Computed values

Compound & Symmetry & Method & Cell volume V (hexagonal axes) [Å³] & Number of atoms in the cell \\
\hline
ferroelectric LiNbO$_3$ & R3c & hybrid DFT (HSE06) & 315.3 & 30 \\